DFT results

According to DFT-r2SCAN, HfTi2 (space group P6/mmm) has a cell volume V (Z = 1) of 56.64 Å³ and a volume per atom of 18.88 Å³.
According to DFT-PBEsol, Pb5S4Se2Sn (space group P-3m1) has a cell volume V of 314.2 Å³ and a number of formula units Z of 1.
At the DFT-r2SCAN level, WAl (space group I41/amd) shows a cell volume V (16 atoms) of 243.7 Å³.
According to SCAN, CsI2Rb (space group P4/mmm) has a cell volume V of 217.5 Å³ and a number of atoms in the cell of 4.